{"compound": "CMn2Sc2Si2", "space_group": "#12", "method": "DFT-r2SCAN", "magnetic moment [Bohr magnetons per atom]": 0.00}
{"compound": "CdZn4Se4S", "space_group": "I-4", "method": "DFT-r2SCAN", "magnetic moment [Bohr magnetons per atom]": 0.00}
{"compound": "FeMn4", "space_group": "#87", "method": "DFT (LDA)", "magnetic moment [Bohr magnetons per atom]": 0.00}
{"compound": "BaIrO6Si", "space_group": "#149", "system": "-2% uniaxial strain along [11-20]", "method": "DFT-PBEsol", "magnetic moment [Bohr magnetons per atom]": 0.14}
{"compound": "AsEuGeRu2", "space_group": "#107", "method": "DFT-r2SCAN", "magnetic moment [Bohr magnetons per atom]": 1.36}
{"compound": "GdP5", "space_group": "#11", "method": "DFT-r2SCAN", "magnetic moment [Bohr magnetons per atom]": 0.00}
{"compound": "Co2Fe4MnPd", "space_group": "#139", "method": "DFT-PBEsol", "magnetic moment [Bohr magnetons per atom]": 2.16}
{"compound": "Cu2Pd3Rh", "space_group": "#123", "method": "DFT-r2SCAN", "magnetic moment [Bohr magnetons per atom]": 0.29}